DFT results

With PBEsol, we obtain for DyY3Ni2Ge6 in P6/mmm (remark: another spin order may be lower) a magnetic moment of 4.70 μB/formula unit.
With r2SCAN, we obtain for MnCuAuZn in F-43m, No. 216 a magnetic moment of 4.0 μB/formula unit.
Calculations on Ca15Sn(CN2)16 in R-3m, No. 166 with B3LYP yield a total magnetic moment per formula unit of 0.00 μB.
With r2SCAN+rVV10, we obtain for Cs2KP in F-43m, No. 216 a total magnetic moment per formula unit of 0.00 μB.
Calculations on Cu6CoNi in P-6m2, No. 187 with SCAN (remark: another spin order may be lower) yield a magnetic moment of 2.19 μB/formula unit.
Calculations on Sc4Co3Ga in P4/mmm with r2SCAN yield a total spin moment of 0.00 μB per formula unit.
Calculations on W2Cr in Cmcm, No. 63 with r2SCAN yield a total spin moment of 0.00 μB/formula unit.
With r2SCAN, we obtain for RhSn4 in P3121 a net magnetic moment per formula unit of 0.00 μB.
Calculations on VF4 (vanadium tetrafluoride) in P21/c, No. 14 with PBE+D3(BJ) (remark: other calculations of this phase find no net moment) yield a net magnetic moment of 1.0 μB per formula unit.
Calculations on AgAl31O48 in R3, No. 146 with r2SCAN (remark: the magnetic order is undecided) yield a magnetic moment of 2.00 μB per formula unit.
With r2SCAN+rVV10, we obtain for Rb3U2NpS6 in C2/m, No. 12 a total spin moment of 10.00 μB per formula unit.
Calculations on SrI2 (strontium iodide) in C2/m, No. 12 with r2SCAN yield a magnetic moment of 0.00 μB per formula unit.